Calculated properties

r2SCAN meta-GGA run on MnPt2Al8 (Immm) finished: magnetic moment = 0.00 μB per formula unit
r²SCAN+rVV10 run on MoVKO₆ (P2₁) finished: total magnetic moment per formula unit = 0.00 μB
r2SCAN meta-GGA run on beta-nickel hydride finished: magnetic moment per formula unit = 0.00 μB
r2SCAN meta-GGA run on Rh₃Te₄ (C2/m) finished: total magnetic moment = 0.00 μB per formula unit
r2SCAN meta-GGA run on CaRh (Pm-3m) finished: total spin moment per formula unit = 0.00 μB
r2SCAN meta-GGA run on NaSrCd₂GeBi (P2₁/m) finished: magnetic moment per formula unit = 0.00 μB
HSE06 hybrid DFT run on monoclinic yttrium oxytungstate finished: total magnetic moment = 0.00 μB/formula unit
r2SCAN meta-GGA run on FeCo7 (Cmmm) finished: total spin moment = 15.63 μB per formula unit
HSE06 hybrid DFT run on Cu₃LuSe₂I₂ (R3m) finished: magnetic moment = 0.00 μB/formula unit
r²SCAN+rVV10 run on ZrCoCsSe₃ (P2₁/m) finished: total spin moment = 0.00 μB per formula unit
r2SCAN meta-GGA run on Al₁₁Zr₄ (I4/mmm) finished: magnetic moment = 0.00 μB per formula unit
PBE+U run on SnMn₂NaF₉ (C2/c) (remark: another spin order may be lower) finished: total spin moment = 8.00 μB per formula unit